First-principles data

* aluminium monoxycarbide (No. 187): PBEsol volume of the conventional unit cell 42.00 Å³, number of formula units Z 1
* UHg3Br6 (No. 58): r2SCAN+rVV10 cell volume (Z = 2) 706.0 Å³
* Ti2CN (No. 12): r2SCAN unit-cell volume (16 atoms) 157.4 Å³
* C16H11BrO (No. 14): r2SCAN+D3(BJ)-ATM conventional cell volume (Z = 4) 1206 Å³, volume per atom 10.40 Å³
* Pt2GeSi (No. 14): PBE unit cell volume 257.9 Å³, number of formula units Z 4, volume per atom 16.12 Å³
* double perovskite ReZnBa2O6: r2SCAN volume of the conventional unit cell (Z = 4) 531.6 Å³
* Eu2SSe (No. 166): SevenNet-0 (machine-learned potential) unit-cell volume (hexagonal axes) 325.1 Å³, number of formula units Z 3
* CdHg3Te4 (Pmm2): PET-OMat-S (machine-learned potential) unit cell volume (8 atoms) 295.1 Å³
* Hg2Cd3SeTe4 (No. 44): r2SCAN volume of the unit cell (20 atoms) 681.0 Å³
* La3HfN4 (Cmmm): r2SCAN volume of the conventional unit cell 261.8 Å³, number of formula units Z 2, volume per atom 16.36 Å³
* cubic BAs (F-43m): LDA cell volume 105.9 Å³, number of formula units Z 4, volume per atom 13.23 Å³
* cubic barium plumbate: MS-PBEl unit-cell volume (5 atoms) 82.02 Å³, volume per atom 16.40 Å³
* Cu2HPS4 (No. 1): PBEsol cell volume V (Z = 1) 129.5 Å³
* SnAlMn4Ge (No. 99): r2SCAN unit cell volume 228.5 Å³, number of formula units Z 2
* GaBiO3 (No. 54): HSE06 volume of the unit cell 280.4 Å³, number of formula units Z 4, volume per atom 14.02 Å³
* nitrogen oxychloride (No. 62): MACE-MPA-0+D3(BJ) (machine-learned potential) volume of the unit cell (Z = 4) 243.7 Å³
* Fe3Y (No. 166): revPBE cell volume V (hexagonal axes, Z = 9) 565.6 Å³
* Rh3Fe2Ge (No. 164): PBEsol unit cell volume 158.7 Å³, number of atoms in the cell 12
* LiSr2NH2 (Pnma): r2SCAN unit cell volume 402.0 Å³, number of atoms in the cell 24
* Np2AcRb3O9 (No. 164): r2SCAN+U conventional cell volume 259.5 Å³, number of formula units Z 1
* HfFeNS2 (No. 156): r2SCAN+rVV10 unit cell volume 655.6 Å³, number of atoms in the cell 40, volume per atom 16.39 Å³
* BiScS2 (No. 15): PBEsol unit-cell volume (Z = 4) 382.4 Å³
* lithium hydrogen difluoride (No. 166): N12 unit-cell volume (hexagonal axes, 12 atoms) 98.91 Å³
* AuPt4Ba (No. 187): r2SCAN unit cell volume 118.9 Å³, number of formula units Z 1, volume per atom 19.82 Å³
* Ga2InN3 (No. 36): PET-OMat-S (machine-learned potential) unit cell volume 312.9 Å³, number of formula units Z 4
* PtSc3C4 (No. 71): r2SCAN unit cell volume 188.3 Å³, number of formula units Z 2, volume per atom 11.77 Å³
* Na4K4Si3GeAs8 (No. 5): PBE unit cell volume 1130 Å³, number of atoms in the cell 40
* Au5Ag2Ba4 (No. 10): r2SCAN unit cell volume 331.3 Å³, number of formula units Z 1, volume per atom 30.12 Å³
* GaCuZr4 (No. 97): r2SCAN unit cell volume 235.4 Å³, number of atoms in the cell 12
* Fe3Th4H22 (No. 215): r2SCAN cell volume V (Z = 1) 274.3 Å³, volume per atom 9.460 Å³
* Ga6Y (No. 125): r2SCAN unit cell volume 264.0 Å³, number of atoms in the cell 14
* Ag2EuCsTe4 (No. 99): r2SCAN+rVV10 unit cell volume 248.5 Å³, number of formula units Z 1